Compound; Symmetry; Theory; Result
CaUMoO₆; #2; r2SCAN+U; "unit-cell volume 232.4 Å³; number of formula units Z 2"
Au₂BeInAl; #186; r²SCAN; "unit-cell volume (10 atoms) 184.8 Å³; volume per atom 18.48 Å³"
Ca₃Ti₂Ta₂N₈; #12; r²SCAN; "unit-cell volume (30 atoms) 376.5 Å³; volume per atom 12.55 Å³"
VPtAl; #216; r2SCAN+rVV10; "unit-cell volume 199.1 Å³; number of atoms in the cell 12"
Mg₂SeCl₂; #164; r2SCAN+D3(BJ); unit-cell volume (Z = 1) 106.5 Å³
AlZn2SbO6; R3; SevenNet-l3i5+D3(BJ) (machine-learned potential); "unit-cell volume (hexagonal axes) 306.8 Å³; number of formula units Z 3; volume per atom 10.23 Å³"
Ba₂ZnS₃; #62; r²SCAN; unit-cell volume (Z = 4) 644.6 Å³
AuPd3; Cmmm; r²SCAN; "unit-cell volume 124.5 Å³; number of atoms in the cell 8"
Ti₅Ga; #65; MACE-MPA-0 (machine-learned potential); "unit-cell volume 200.3 Å³; number of formula units Z 2"
Cd₅Mg₃Se₆Te₂; #160; GGA-PBEsol; "unit-cell volume (hexagonal axes) 1386 Å³; number of formula units Z 3"
Ge2Si; P-3m1; LDA; "unit-cell volume 129.6 Å³; number of formula units Z 2; volume per atom 21.60 Å³"
K₃NbSe₂Te₂; #42; GGA-PBEsol; "unit-cell volume 1106 Å³; number of formula units Z 4"
CsAgO; #139; HSE06; "unit-cell volume 667.6 Å³; number of atoms in the cell 24"
CoNiAl₂; #123; PET-OMat-S (machine-learned potential); unit-cell volume (4 atoms) 47.36 Å³
K₂C₂; #142; r²SCAN; "unit-cell volume 841.3 Å³; number of atoms in the cell 32"
MgO; P4/mmm; vdW-DF2; unit-cell volume (Z = 1) 31.85 Å³
YMoF₆; #225; r²SCAN; unit-cell volume (32 atoms) 601.3 Å³
zinc-blende GaAs; F-43m; PET-OMAD-S (machine-learned potential); unit-cell volume (Z = 4) 181.7 Å³
ordered Rb₁.₅Na₀.₅AgBi; #6; optB88-vdW; "unit-cell volume 292.2 Å³; number of atoms in the cell 8; volume per atom 36.52 Å³"
K₂B₂S₇; #15; r2SCAN+rVV10; unit-cell volume (Z = 4) 972.4 Å³
Y₆O; #162; r²SCAN; "unit-cell volume (Z = 1) 195.2 Å³; volume per atom 27.88 Å³"
In₄PAs₃; #6; r²SCAN; "unit-cell volume 222.2 Å³; number of formula units Z 1"
ordered Sn₀.₅Ge₀.₅Se₀.₅Te₀.₅; #99; GGA-PBEsol; "unit-cell volume 107.7 Å³; number of atoms in the cell 4"
MgHg2O3; P3m1; vdW-DF; unit-cell volume (Z = 1) 100.8 Å³